Computed values

1. KLaHf2O6 in Fm-3m: r2SCAN volume 13.7 Å³ per atom
2. Sr2NiZn6Ga in R-3m: r2SCAN volume 20.2 Å³ per atom
3. Co0.5Ni0.5TiO3 in R-3, chemically disordered alloy: r2SCAN+U volume 10.2 Å³ per atom
4. Sn0.893Ge0.107S in Pnma, chemically disordered alloy: r2SCAN+rVV10 volume 24.2 Å³ per atom
5. CaNiF6 in R-3: r2SCAN volume 12.8 Å³ per atom
6. Ba2As2TeO9 in P-1: r2SCAN volume 16.6 Å³ per atom
7. ordered CaTe0.75Se0.25 in Cmmm: r2SCAN+rVV10 volume 30.4 Å³ per atom
8. Ir2Cu3Zn3 in Pmmm: r2SCAN volume 12.9 Å³ per atom
9. Co2PdFe4 in I4mm, +1.6% isotropic strain within the (110) plane: r2SCAN volume 12.3 Å³ per atom
10. AuSn4SeS2 in P2/m: r2SCAN volume 24.2 Å³ per atom
11. Hg3Se2Te in P31m: r2SCAN volume 31.6 Å³ per atom
12. Cd3ZnS3Te in P3m1, -1% uniaxial strain along [11-20]: N12 volume 25.5 Å³ per atom
13. CuMnSiO4 in F222: r2SCAN+U volume 10.8 Å³ per atom
14. Ti3MnRh2 in P4/mmm: r2SCAN volume 14.1 Å³ per atom
15. Si7C in P-4m2, at p = 15 GPa: GFN1-xTB (tight binding) volume 16.9 Å³ per atom
16. Mn4Zn3GaPb4 in Amm2: PET-OMat-S (machine-learned potential) (remark: not the ground state) volume 19.5 Å³ per atom
17. La2Ru3CoZn4 in P-4m2: r2SCAN volume 18.4 Å³ per atom
18. Rh2TaIn in Pmmm: r2SCAN volume 16.2 Å³ per atom
19. ordered Sc2Sn0.5Si0.5C in P-6m2: r2SCAN volume 17.3 Å³ per atom
20. CdZr2Au3 in P4/mmm: HSE06 volume 19.4 Å³ per atom
21. La2AlSi in Amm2: PET-OMAD-S (machine-learned potential) volume 26.5 Å³ per atom
22. PbPtI6 in C2/m: r2SCAN+rVV10 volume 42.5 Å³ per atom
23. Ti2ZnGe3 in Amm2, -2% isotropic strain within the (100) plane: HSE12s volume 15.1 Å³ per atom
24. B3N3Cl6 in R3: r2SCAN+rVV10 volume 18.2 Å³ per atom